Calculated properties

- Ba3Hf2O7 (I4/mmm), interstitial H: the study of a defect in HSE06 (with r²SCAN's lattice and size correction) HSE06 defect acceptor level above the VBM 3.35 eV, HSE06 energy separation between the deepest defect level and the nearest band edge 1.86 eV, interstitial H donor level below the CBM (HSE06) 1.86 eV, HSE06 defect formation energy of interstitial hydrogen in the +1 charge state (Fermi level at the VBM, H2 gas reservoir) -1.76 eV